Simulation summary

Ba2AgGe3 [No. 69] was studied in r2SCAN meta-GGA, where its formation energy equals -0.62 eV atom⁻¹.

Within r2SCAN meta-GGA, Ce2TaIr4Si3 [No. 115] is found to have a Ce 5d projected DOS at the Fermi level (states/eV per Ce atom) of 0.70, a Ce 4f projected DOS at the Fermi level (states/eV per Ce atom) of 1.58, a Ta 5d projected DOS at the Fermi level (states/eV per Ta atom) of 1.44, an Ir 5d projected DOS at the Fermi level (states/eV per Ir atom) of 0.28 and a Si 3p projected DOS at the Fermi level (states/eV per Si atom) of 0.25.

Within DD-PBE0, Sn2F3Cl [No. 63] is found to have a computed energy gap of 4.75 eV.

RbPaI6 [No. 12] was studied in r²SCAN+rVV10 shifted to the HSE06 gap, where its RI at 589 nm (16° from the c axis) equals 2.23, its n (E ∥ b, λ = 589 nm) equals 2.25 and its n(589 nm) at 30° from the a axis equals 2.26.

Within r²SCAN+rVV10 shifted to the HSE06 gap, EuYAuTe3 [No. 63] is found to have an index of refraction for a-polarized light (589 nm) of 3.25, a n (E ∥ b, λ = 589 nm) of 3.29 and a refractive index along the c axis at 589 nm of 3.34.

LaZrN2 [R-3m] (+2.25% biaxial strain in the (0001) plane) was studied in r2SCAN meta-GGA, where its mean atomic volume equals 15.0 Å³ per atom.

Ta2Co3Si [P63/mmc] was studied in r2SCAN meta-GGA, where its elastic constant C11 equals 473 GPa, its elastic constant C13 equals 177 GPa, its elastic constant C33 equals 478 GPa and its elastic constant C44 equals 104 GPa.

Within r2SCAN meta-GGA, MnCo6In5 [No. 65] is found to have a largest spin magnetic moment in an atom-centered sphere of 3.73 Bohr magnetons.

Ag2InGeS4 [No. 82] was studied in r2SCAN meta-GGA, where its visible light transmittance of a 10 nm film equals 65 %, its spectral width of the hyperbolic regime equals 0.09 eV and its average interband ε₂ between 800 and 2500 nm equals 1.0.

GaP (for T = 600 K) was studied in r2SCAN meta-GGA, where its median heat-carrier MFP equals 270 nm, its κ-weighted median phonon speed equals 3.3 km s⁻¹ and its thermal-conductivity-weighted median phonon lifetime equals 72 ps.

Within r²SCAN+rVV10, Ba2InI [Cmcm] is found to have a magnetic moment of 0.00 μ_B/atom.

Sc3AlO [No. 221] was studied in r2SCAN meta-GGA, where its bulk modulus K equals 110 GPa.

R-3 CrGeTe3 (0001) deposited on P-3m1 ZrSe2 (0001) was studied in r²SCAN+rVV10 with HSE06 band edges, where its valence-band edge of the film above that of the substrate equals 0.318 eV and its conduction-band edge of the film above that of the substrate equals 0.132 eV.

TaBe [No. 63] was studied in r2SCAN meta-GGA, where its reflectance dip wavelength equals 510 nm and its reflectance at the local minimum of the reflection spectrum equals 35 %.

Within PET-MAD-S 1.6 (machine-learned potential), Ca2Ir2AlSi [No. 99] is found to have a wavenumber of the lowest-lying optical phonon at the Brillouin zone centre (negative if imaginary) of 126.6 cm^-1.

Within HSE06 hybrid DFT, CsSrUCl6 [No. 163] is found to have a magnitude of the largest U magnetic moment within atomic spheres of 2.72 Bohr magnetons.